Computed values

Sn3PdP4 (Fmm2) by PBEsol+DMFT -> electronic heat capacity coefficient 0.656 mJ/(mol K²)